Computed values

- AgNi2S3 in P-3m1: r²SCAN average Bader volume per Ag atom 18.9 Å^3, average Bader volume per Ni atom 10.2 Å^3, average Bader volume per S atom 19.5 Å^3
- Na3LiRuO5 in P-1: r²SCAN average Bader volume per Na atom 7.7 Å^3, average Bader volume per Li atom 3.2 Å^3, average Bader volume per Ru atom 9.6 Å^3, average Bader volume per O atom 14.9 Å^3
- cubic Fr2KYCl6 in Fm-3m, #225: r²SCAN with spin–orbit coupling valence-band spin-splitting energy 0.00 meV, VB spin-splitting coefficient α 0.00 eV Å, conduction-electron spin splitting 0.00 meV, spin-splitting strength α in the conduction band 0.00 eV Å
- BeMnS2 in I-42d: HSE calculated lowest direct bandgap 3.886 eV, hole eff. mass (directional harmonic avg.) 0.742 m0, max. atomic spin moment ms 4.405 Bohr magnetons, median optical excitation energy 8.471 eV
- orthorhombic FeGe2SeTe2 in Immm, #71: r²SCAN (remark: not the ground state) enthalpy of formation 0.06 eV/atom
- Ru: HSE12s DOS near EF (about ±0.2 eV) 0.590 states/eV per atom, energy relative to fcc -155.0 meV per atom
- monoclinic Tl4SnSe4 in P2_1/c, #14: r²SCAN+rVV10 energy offset between the first and second valence bands 0.00 eV
- orthorhombic SrGe2 in Pnma, #62: r²SCAN+rVV10 equilibrium crystal shape (ECS) elongation 1.018, flatness of the Wulff polyhedron 1, fraction of the Wulff shape covered by the predominant {hkl} family 24 %, weighted surface energy γ̄ (Wulff shape) 0.68 J/m^2, ΔEf (5 nm particle) -0.428 eV/atom, sphericity of the equilibrium crystal shape 0.96
- Ru2Si in Pnma, (100) surface, ending in Si over Ru: r²SCAN surface energy σ 2.70 J/m^2
- Zr6BSb2 in P-62m: r²SCAN absorptive part ε2 of the interband dielectric function averaged from 800 to 2500 nm 34
- tetragonal HfNi14Ga in P4/mmm, #123: r²SCAN total spin magnetic moment with spin-orbit coupling 7.04 μB per formula unit
- Mg3Zn2SSe4 in C2: AK13 effective mass of electrons 0.36 m0
- cubic Cs2KMnF6: HSE06+D3 (remark: in the listed cell's axes, as a mean over any domains of the calculated I4/mmm structure) C11 74.6 GPa, C12 21.5 GPa, C13 21.5 GPa, C33 74.6 GPa, C44 15.8 GPa, C66 15.8 GPa
- ScRuSn4 in I4/mcm: r²SCAN intensity reflection coefficient at 450 nm 53 %, intensity reflection coefficient at 550 nm 54 %, intensity reflection coefficient at 633 nm 55 %, intensity reflection coefficient at 650 nm 55 %
- Ti4AlC2Bi in P-6m2: r²SCAN bulk resistivity times mean free path along the axis where the product is largest 57.1 ×10⁻¹⁶ Ω m²
- Ca3In4Al2 in C2/m: r²SCAN second-order elastic constant C11 85.4 GPa, second-order elastic constant C12 28.8 GPa, second-order elastic constant C13 17.4 GPa, second-order elastic constant C22 105 GPa, second-order elastic constant C23 29.3 GPa, second-order elastic constant C33 80.4 GPa
- triclinic C18H14CuN8O8S2 in P-1, #2: r²SCAN+rVV10 shifted to the HSE06 gap direct optical absorption onset E_onset at 1 μm⁻¹ 2.98 eV, calculated optical absorption onset relative to Eg 0.23 eV, direct optical absorption onset E_onset at 10 μm⁻¹ 3.72 eV, direct contribution to the absorption coefficient at 589 nm 0.00 per μm, ideal solar cell efficiency for a 0.5 μm thick absorber with direct absorption only 4.5 %
- orthorhombic MgZn3O4 in Pmn2_1, #31, (110) surface, terminated by ZnO over ZnO, ZnO and MgO, from the bulk band edges: HSE surface EA 4.06 eV
- monoclinic Sc4Ni2GaGe4 in C2/m, #12: r²SCAN DOS at the Fermi level 0.35 per eV per atom
- tetragonal Y4TaN5 in I4, #79: r²SCAN shear modulus G 130 GPa, E-modulus 309 GPa
- orthorhombic GaSbS in Cmc2_1, #36: r²SCAN+rVV10 minimum Ga–S interatomic distance 2.29 Å, minimum Ga–Sb interatomic distance 2.63 Å
- monoclinic Sr2Ni2SnGe3 in Cm, #8: r²SCAN calculated density 6.254 g/cm^3, average nearest-neighbour interatomic distance 2.619 Å, lattice parameter a 8.951 Å, lattice parameter b 8.543 Å, unit-cell edge length c 9.023 Å, β (conventional cell) 104.4 degrees
- tetragonal BiAsO4 in I4_1/amd, #141: HSE calculated density 6.749 g/cm^3, average nearest-neighbour interatomic distance 1.814 Å, lattice parameter a 7.286 Å, unit-cell edge length c 6.450 Å; vs measured: BiAsO4 (monoclinic, P21/c): density 7.14 g/cm³ (298 K)
- NaSr3NbO6 in R-3c: r²SCAN energy offset between the first and second valence bands 0.00 eV